Computed values

LaCoC2 [Cc], holes
functional: r2SCAN with spin–orbit coupling
remark: The undoped crystal's own electrons and holes change the coefficient by 10 μV/K or more up to 10²⁰ per cm³ at 300 K, up to 10²¹ at 600 K and up to 10²¹ at 900 K, and the second set's often at heavier doping and lower temperature too. Those values, of which some even have their sign reversed, hang on the gap, and on giving electrons and holes the same relaxation time. r2SCAN usually makes a gap too narrow. HSE06 gives these bands a gap of 0.31 eV
S at carrier concentration 1e+18 cm⁻³ and T = 900 K: -33 μV K⁻¹
S at carrier concentration 1e+19 cm⁻³ and T = 900 K: -32 μV K⁻¹
S at carrier concentration 1e+20 cm⁻³ and T = 900 K: -20 μV K⁻¹
S at carrier concentration 1e+21 cm⁻³ and T = 900 K: 64 μV K⁻¹

CoPS [Pbca], electrons
functional: HSE06 with spin–orbit coupling
S at carrier concentration 1e+18 cm⁻³ and T = 900 K: -788 μV K⁻¹
S at carrier concentration 1e+19 cm⁻³ and T = 900 K: -589 μV K⁻¹
S at carrier concentration 1e+20 cm⁻³ and T = 900 K: -394 μV K⁻¹
S at carrier concentration 1e+21 cm⁻³ and T = 900 K: -214 μV K⁻¹

ordered Hf0.5Zr0.5O2 [#125], holes in the valence band
functional: r2SCAN with spin–orbit coupling
S at carrier concentration 1e+18 cm⁻³ and T = 900 K: 924 μV K⁻¹
S at carrier concentration 1e+19 cm⁻³ and T = 900 K: 726 μV K⁻¹
S at carrier concentration 1e+20 cm⁻³ and T = 900 K: 527 μV K⁻¹
S at carrier concentration 1e+21 cm⁻³ and T = 900 K: 329 μV K⁻¹

Ga2O7Si2 [#14], electrons in the conduction band
functional: r2SCAN with spin–orbit coupling
S at carrier concentration 1e+18 cm⁻³ and T = 900 K: -521 μV K⁻¹
S at carrier concentration 1e+19 cm⁻³ and T = 900 K: -325 μV K⁻¹
S at carrier concentration 1e+20 cm⁻³ and T = 900 K: -146 μV K⁻¹

α-GeTe [#160], holes in the valence band
functional: r2SCAN with spin–orbit coupling
remark: The undoped crystal's own electrons and holes change the coefficient by 10 μV/K or more up to 10¹⁸ per cm³ at 600 K and up to 10¹⁹ at 900 K, and the second set's often at heavier doping and lower temperature too. Those values hang on the gap, and on giving electrons and holes the same relaxation time. r2SCAN usually makes a gap too narrow. HSE06 gives these bands a gap of 0.61 eV
S at carrier concentration 1e+18 cm⁻³ and T = 900 K: 20 μV K⁻¹
S at carrier concentration 1e+19 cm⁻³ and T = 900 K: 232 μV K⁻¹
S at carrier concentration 1e+20 cm⁻³ and T = 900 K: 250 μV K⁻¹
S at carrier concentration 1e+21 cm⁻³ and T = 900 K: 102 μV K⁻¹

CDy3In [#221], holes in the valence band
functional: HSE06
S at carrier concentration 1e+18 cm⁻³ and T = 900 K: -17 μV K⁻¹
S at carrier concentration 1e+19 cm⁻³ and T = 900 K: -15 μV K⁻¹
S at carrier concentration 1e+20 cm⁻³ and T = 900 K: 7 μV K⁻¹
S at carrier concentration 1e+21 cm⁻³ and T = 900 K: 104 μV K⁻¹

CaMoO4 [#141], holes in the valence band
functional: HSE06 with spin–orbit coupling
remark: The holes are so heavy that they may hop rather than move in bands, which the calculation assumes
S at carrier concentration 1e+18 cm⁻³ and T = 900 K: 905 μV K⁻¹
S at carrier concentration 1e+19 cm⁻³ and T = 900 K: 707 μV K⁻¹
S at carrier concentration 1e+20 cm⁻³ and T = 900 K: 509 μV K⁻¹
S at carrier concentration 1e+21 cm⁻³ and T = 900 K: 311 μV K⁻¹

OS4Sr5 [#79], electrons in the conduction band
functional: r2SCAN with spin–orbit coupling
S at carrier concentration 1e+18 cm⁻³ and T = 900 K: -652 μV K⁻¹
S at carrier concentration 1e+19 cm⁻³ and T = 900 K: -454 μV K⁻¹
S at carrier concentration 1e+20 cm⁻³ and T = 900 K: -259 μV K⁻¹
S at carrier concentration 1e+21 cm⁻³ and T = 900 K: -90 μV K⁻¹